DFT results

According to r2SCAN+rVV10, Bi2Se3 (bismuth triselenide) (space group P21/m, monoclinic) has an average self-force constant of Bi of 86 N/m and an average self-force constant of Se of 71 N/m.
At the r²SCAN level, K2AgPbF8 (space group P-1, triclinic) shows a hole effective mass along a direction 7° from [1−10] of 7.4 m_0 and a valence-band hole effective mass at an angle of 15° to the reciprocal axis c* of 37 m_0.